formula	space group	method	width of the hyperbolic range of photon energy [eV]	chroma C*	lightness L*	redness a*	yellowness b*	least plasma energy over polarisations [eV]
tetragonal InY2Te6	I4/mmm	r2SCAN meta-GGA	1.68	18	66	18	-1	0.25
hexagonal Au5Sr	P6/mmm	r²SCAN+rVV10	0.00	11	81	5	10	4.99
cubic AlCu2Li	Fm-3m	r2SCAN meta-GGA	0.00	30	84	9	29	8.74
tetragonal Cd2Ca2Sr	P4/mbm	r2SCAN meta-GGA	0.00	3	90	0.00	3	3.49
orthorhombic Cd2PdCa	Cmcm	r2SCAN meta-GGA	0.00	18	87	-1	18	4.22
Lu2CoBe2B6	Cmmm	r2SCAN meta-GGA	0.00	4	75	3	3	4.29
orthorhombic SnInPd	Pnma	r2SCAN meta-GGA	0.00	8	85	-2	-8	6.12
hexagonal NbSb2S2	P-6m2	r2SCAN meta-GGA	0.14	1	78	1	0.00	3.67
orthorhombic Sn6NiLu2	Cmmm	r²SCAN+rVV10	0.00	4	81	1	3	3.04
orthorhombic ZnCu4Ni	Cmmm	r2SCAN meta-GGA	0.00	5	85	0.00	5	6.62
half-Heusler NbCoSb	F-43m	r2SCAN meta-GGA	0.00	7	80	-7	1	3.02
FeB-type YPt	Pnma	r2SCAN meta-GGA	0.00	6	71	1	-6	3.13